Simulation summary

[r²SCAN+rVV10] Cs2Mg2Po3 (C2/m, #12): E_hull = 45 meV atom⁻¹, cohesion energy = 2.78 eV atom⁻¹, calculated density = 5.24 g/cm³, E_form (SOC) = -0.905 eV atom⁻¹
[r²SCAN with HSE06 band edges] CuMg2InS4 (I-42m), Li on Mg's site (remark: further charges may be stable): unpaired electron number in the q = 0 state = 1, unpaired electron number in the q = -1 state = 0.00
[r2SCAN meta-GGA] In2PN (I-42d, #122), (102) slab: VBM depth below vacuum = 5.27 eV
[r²SCAN+rVV10] In5Bi3 (I4/mcm, #140): single-crystal elastic constant C11 = 57.9 GPa, single-crystal elastic constant C12 = 48.4 GPa, single-crystal elastic constant C13 = 41.2 GPa, single-crystal elastic constant C33 = 55.0 GPa, single-crystal elastic constant C44 = 14.2 GPa, single-crystal elastic constant C66 = 3.3 GPa